Compound, Symmetry, Method, Remark, Computed minimum direct energy gap less the fundamental gap with the dielectric-dependent range-separated hybrid DD-RSH-CAM [eV]
orthorhombic Sm3NS3, #62, DD-RSH-CAM, 4f levels left out, 0.00
thortveitite-type Sc2Si2O7, -, DD-RSH-CAM, -, 0.11